Calculated properties

NiRuTaO6 (Cmmm, orthorhombic) by r²SCAN+U → magnetic moment 0.00 μB/atom
Eu2H3Cl (P-3m1, trigonal), biaxial ε∥ = +2.4%, (0001) plane by GAM → magnetic moment 2.33 μB/atom
La2FeRu2 (Immm, orthorhombic) by r²SCAN → magnetic moment 0.00 μB/atom
La2AuSn (P21/m, monoclinic) by r²SCAN → magnetic moment 0.16 μB/atom
MnAu6In (C2/m) by r²SCAN → magnetic moment 0.55 μB/atom
RhBi4 (Ia-3d) by r²SCAN+rVV10 → magnetic moment 0.00 μB/atom
MoCo8 (I4/mmm, tetragonal) by r²SCAN → magnetic moment 1.46 μB/atom
La2Ni16Ga (R3m, rhombohedral) by r²SCAN → magnetic moment 0.36 μB/atom
TaCo (P4/nmm, tetragonal) by HSE → magnetic moment 0.73 μB/atom
Mn3CoNi4 (P4/mmm), -3% biaxial strain in the (001) plane by TASK → magnetic moment 1.88 μB/atom
Na2CoSn5 (C2, monoclinic) by r²SCAN → magnetic moment 0.00 μB/atom
Rh3Cu5 (R-3m) by r²SCAN → magnetic moment 0.12 μB/atom
Cr3GaC2 (P63/mmc), -0.5% uniaxial strain along [11-20] by GGA-PBEsol → magnetic moment 0.23 μB/atom
Sr2PaCl8 (C2/m, monoclinic) by r²SCAN+rVV10 → magnetic moment 0.09 μB/atom
Ba3SeO6 (C2/m, monoclinic) by HSEsol → magnetic moment 0.00 μB/atom
ScAgIn2 (P4/mmm, tetragonal) by r²SCAN → magnetic moment 0.00 μB/atom
Mg2SiTe4 (I-4) by r²SCAN → magnetic moment 0.00 μB/atom
Sc2RhIn (Fm-3m) by r²SCAN → magnetic moment 0.00 μB/atom
SrLaVO4 (Fmm2, orthorhombic) by HSE → magnetic moment 0.29 μB/atom
Cr3Rh4Ir (I4/mmm) by r²SCAN → magnetic moment 0.00 μB/atom
Y2ZnSi (P21/m) by r²SCAN → magnetic moment 0.16 μB/atom
ZrVSbO7 (P21/m) by r²SCAN+rVV10 → magnetic moment 0.00 μB/atom
Ba2NdReO6 (C2/m) by r²SCAN (remark: 4f moments left out) → magnetic moment 0.00 μB/atom
orthorhombic MnCoSi (Pnma, orthorhombic) by r²SCAN → magnetic moment 1.32 μB/atom
Bi4Te5 (P21/m, monoclinic) by r²SCAN+rVV10 → magnetic moment 0.00 μB/atom
Mg3Nb6O11 (P-3m1, trigonal) by r²SCAN+U → magnetic moment 0.00 μB/atom
FeSb2O4 (P42/mbc, tetragonal) by r²SCAN+U → magnetic moment 0.00 μB/atom
TiV6W5 (Immm) by r²SCAN → magnetic moment 0.08 μB/atom
Cu2MoO5 (C2/m) by HSE → magnetic moment 0.00 μB/atom
SrMnAl11 (C2/m) by r²SCAN → magnetic moment 0.00 μB/atom
Li2IrIn (F-43m, cubic) by r²SCAN → magnetic moment 0.00 μB/atom
VAlO3 (P63/mmc, hexagonal), AFM ↑↓↑↓ by HSE → magnetic moment 0.00 μB/atom